DFT results

| compound | space group | functional | result |
|---|---|---|---|
| SrTmTl5Pb | Immm, #71 | r²SCAN | volume of the conventional unit cell 449.4 Å³; number of atoms in the cell 16 |
| MgHfCu4 | F-43m, #216 | r²SCAN | cell volume V (24 atoms) 338.4 Å³; volume per atom 14.10 Å³ |
| RuMo | R-3m, #166 | GGA-PBEsol | conventional cell volume (hexagonal axes) 86.14 Å³; number of formula units Z 3 |
| YScGa2O4Se2 | I4mm | SevenNet-0 (machine-learned potential) | volume of the unit cell 332.2 Å³; number of formula units Z 2 |
| Ti3SiO8 | Cmmm, #65 | CHGNet 0.3.0 (machine-learned potential) | volume of the unit cell (Z = 2) 239.3 Å³ |
| YAuGe | P63mc, #186 | GGA-PBE | unit cell volume (Z = 2) 127.4 Å³; volume per atom 21.23 Å³ |
| CoPtGeSi | P21 | GGA-PBE | volume of the unit cell 110.8 Å³; number of formula units Z 2 |
| KZn4P3 | R-3m | r²SCAN | volume of the conventional unit cell (hexagonal axes) 478.1 Å³; number of atoms in the cell 24 |
| Gd2NiCu | Amm2, #38 | r²SCAN | unit cell volume (8 atoms) 169.3 Å³ |
| La2TiZnAs2O2 | P-4m2 | SevenNet-l3i5 (machine-learned potential) | unit cell volume (8 atoms) 155.8 Å³ |
| SrHN | I4mm, #107 | HSE | conventional cell volume 86.04 Å³; number of formula units Z 2 |
| TaNbCo2Al4 | P-4m2, #115 | r²SCAN | volume of the conventional unit cell 116.1 Å³; number of formula units Z 1; volume per atom 14.51 Å³ |
| LuNiSi2 | Cmcm, #63 | r²SCAN | conventional cell volume (Z = 4) 240.7 Å³ |
| Ni2Au | I4/mmm, #139 | AM05 | cell volume V 75.48 Å³; number of atoms in the cell 6 |
| LiNbO3 | P63 | GGA-PBEsol | cell volume V 98.68 Å³; number of atoms in the cell 10; volume per atom 9.868 Å³ |
| ZnCd2F2Br4 | P4/mmm, #123 | PET-MAD-S 1.6 (machine-learned potential) | conventional cell volume (Z = 2) 492.1 Å³ |